DFT results

compound & symmetry & system & method & result \\
\hline
AuLa3O6 & P2/m, monoclinic & T = 300 K & r²SCAN & isochoric heat capacity 2.23 MJ/(m³ K); cubic forces at classical thermal displacements percent of harmonic 15 \\
Zn2BO4H & P21, monoclinic & T = 300 K & r²SCAN & isochoric heat capacity 2.22 MJ/(m³ K) \\
CaNiP4O12 & C2/c & at 300 K & r²SCAN+U & isochoric heat capacity 2.08 MJ/(m³ K) \\
CaB2S4 & Pbcn, orthorhombic & T = 300 K & r²SCAN & isochoric heat capacity 1.56 MJ/(m³ K) \\